First-principles data

formula & symmetry & method & result \\
\hline
NaAlVO₄ & I-4 & MACE-MPA-0 (machine-learned potential) & volume of the unit cell (Z = 2) 216.6 Å³ \\
Fe4Mn3Ni & Pmmm & DFT-PBEsol & volume of the unit cell 85.72 Å³; number of formula units Z 1; volume per atom 10.71 Å³ \\
Ag32HfZr7Se32 & I-42m & HSEsol & volume of the unit cell 3639 Å³; number of formula units Z 2; volume per atom 25.27 Å³ \\
CdZnSiO₄ & Imma & DFT-PBEsol & volume of the unit cell (28 atoms) 300.9 Å³ \\
h-ScN & - & PET-OMAD-S (machine-learned potential) & volume of the unit cell 52.55 Å³; number of formula units Z 2; volume per atom 13.14 Å³ \\
Na₃SbTe₃ & R3m & DFT-PBEsol & volume of the unit cell (hexagonal axes) 678.0 Å³; number of formula units Z 3 \\
WTi₅ & R32 & DFT-HSE06 & volume of the unit cell (hexagonal axes, 18 atoms) 303.5 Å³ \\
KMnP & P4/nmm & DFT-r2SCAN & volume of the unit cell (6 atoms) 136.7 Å³ \\
ZrTeSe₄ & C2/m & DFT (LDA) & volume of the unit cell 306.3 Å³; number of formula units Z 2 \\
Tl2PbHgCl4 & C2/m & r²SCAN+rVV10 & volume of the unit cell 472.3 Å³; number of formula units Z 2 \\
La₄Rh₄PbSi₃ & I4mm & PET-MAD-S 1.6 (machine-learned potential) & volume of the unit cell (24 atoms) 541.5 Å³ \\
omega-Ta & P6/mmm & DFT-r2SCAN & volume of the unit cell 55.22 Å³; number of atoms in the cell 3; volume per atom 18.41 Å³ \\